Calculated properties

- tungsten disilicide (P6/mmm, No. 191): PBEsol unit cell volume 41.37 Å³, number of formula units Z 1, volume per atom 13.79 Å³
- P (Pm-3m): optB86b-vdW unit cell volume (1 atom) 14.67 Å³